Task: estimate the r²SCAN+U result for WLiFrO4 (space group I-4).
Answer: field gradient Vzz (Fr) 0.57 ×10²¹ V/m², field gradient's asymmetry (Fr) 0.00, field gradient Vzz (Li) 0.02 ×10²¹ V/m², field gradient's asymmetry (Li) 0.00, quadrupole coupling size (Li) 0.019 MHz and highest NQR line (Li) 0.010 MHz

Q: What does r2SCAN meta-GGA give for Al2Ir2Ni2MnTi (space group P-4m2)?
A: The electrons per atom (filled shells, Ir 5d) is 8.1, the band centre from the Fermi level (filled shells, Ir 5d) is -3.75 eV, the electrons per atom (filled shells, Al 3p) is 2.5 and the band centre from the Fermi level (filled shells, Al 3p) is -4.30 eV.